Calculated properties

crystal, space group, method, result
neptunium nitride, "Fm-3m, no. 225", MACE-MPA-0 (machine-learned potential), volume of the conventional unit cell (8 atoms) 115.3 Å³
Zn2In2O5, "P63/mmc, no. 194", PBEsol, volume of the conventional unit cell 232.9 Å³; number of formula units Z 2
V3W2Al, "P4/mmm, no. 123", PBEsol, volume of the conventional unit cell 85.07 Å³; number of atoms in the cell 6
HfZr3Ta2N6, C2, PBEsol, volume of the conventional unit cell 269.7 Å³; number of atoms in the cell 24; volume per atom 11.24 Å³
K4HgSb2, R-3m, r²SCAN+rVV10, volume of the conventional unit cell (hexagonal axes) 911.0 Å³; number of formula units Z 3; volume per atom 43.38 Å³
B3 beryllium telluride, -, r²SCAN+rVV10, volume of the conventional unit cell 180.1 Å³; number of atoms in the cell 8
Ba4SrCaO6, "C2/m, no. 12", LDA, volume of the conventional unit cell (Z = 2) 440.9 Å³
CaInVF6, "P312, no. 149", HSE06, volume of the conventional unit cell (9 atoms) 165.8 Å³; volume per atom 18.43 Å³
YNiAs, "P63/mmc, no. 194", LDA, volume of the conventional unit cell 102.9 Å³; number of formula units Z 2; volume per atom 17.15 Å³
BaCaNb2O6, "P4/mmm, no. 123", SevenNet-0 (machine-learned potential), volume of the conventional unit cell 138.0 Å³; number of formula units Z 1
chalcopyrite zinc tin arsenide, -, rev-vdW-DF2, volume of the conventional unit cell 412.5 Å³; number of formula units Z 4
Ga3AlSb2As2, "Pmm2, no. 25", PBEsol, volume of the conventional unit cell 205.0 Å³; number of atoms in the cell 8; volume per atom 25.63 Å³
CaAlAsO, P63mc, SOGGA11, volume of the conventional unit cell (8 atoms) 154.8 Å³; volume per atom 19.35 Å³
SnReS3Se, "P3m1, no. 156", rVV10, volume of the conventional unit cell 132.4 Å³; number of formula units Z 1; volume per atom 22.07 Å³
CsKBiF6, "P3m1, no. 156", PBEsol, volume of the conventional unit cell (Z = 1) 167.0 Å³
A15 Mo3Pt, -, r2SCAN, volume of the conventional unit cell (Z = 2) 124.3 Å³; volume per atom 15.53 Å³